Simulation summary

ilmenite-type LiAsO3 in R-3 | r2SCAN | Cv (T = 50 K): 5.5 J/(mol K) | Cv (T = 100 K): 22.5 J/(mol K) | Cv (T = 200 K): 61.0 J/(mol K) | Cv (T = 298 K): 85.5 J/(mol K) | Cv (T = 600 K): 112.0 J/(mol K) | Cv (T = 1000 K): 120.0 J/(mol K)